Calculations on SrCa₂Zn₆ [P6/mmm] with DFT (r2SCAN) yield a bulk resistivity times mean free path along the axis where the product is largest of 11.8 ×10⁻¹⁶ Ω m².
With DFT (r2SCAN), we obtain for Sr₂AlO₄ [I4/mmm] a bulk resistivity times mean free path along the axis where the product is largest of 70.6 ×10⁻¹⁶ Ω m² and a degree of transport spin polarisation of -100 %.